Calculated properties

[r²SCAN+D4] C4N5S3Cl3 (space group P21/m): net magnetic moment per f.u. = 0.00 Bohr magnetons